First-principles data

86.4HfO2-8La2O3-5.7Al2O3 glass (mol%) by r2SCAN+rVV10 (remark: a learned potential made the glass) → minimum thermal conductivity at room temperature (Cahill-Pohl model) 0.91 W/m-K, high-T Cahill-Watson-Pohl minimum thermal conductivity 1.0 W/m-K, longitudinal sound speed c_L 4.85 km s⁻¹, shear wave velocity 2.53 km s⁻¹